Compound	Space group	Theory	Result
Na3LaCe2S6	C2/m	r2SCAN+rVV10	m_e* (⊥ ab) 1.1 mₑ; electron effective mass along [100] 1.7 mₑ; conduction-band effective mass along b 1.7 mₑ
Y4Ga2O9	P21/c	r²SCAN	conduction-band effective mass along b 0.48 mₑ; effective mass of electrons at an angle of 21° to the normal of the (100) plane 0.51 mₑ; electron m* at 6° relative to [10−1] 0.52 mₑ